With r2SCAN+rVV10, we obtain for AuSbO4 in Cmmm a bulk modulus of 61.5 GPa. Calculations on Ba3PS in P2_1/m with r2SCAN+rVV10 yield a bulk modulus of 22.4 GPa.